Computed values

crystal; space group; method; result
BiMnInO6; P-31c, No. 163; r2SCAN+U; "average second-order on-site IFC of Bi atoms 472 N/m; average second-order on-site IFC of Mn atoms 449 N/m; average second-order on-site IFC of In atoms 194 N/m; average second-order on-site IFC of O atoms 208 N/m"
WN(10-10)/YAlO3(100) junction; -; r2SCAN+rVV10; "shortest film–substrate distance 1.98 Å; interface dipole 1.44 eV"
TeS2; C2, No. 5; r2SCAN+D3(BJ); volume 27.2 Å³ per atom
Pt(111) coating on wurtzite-structured ZnO(11−20); -; r2SCAN+rVV10; interface spacing 2.04 Å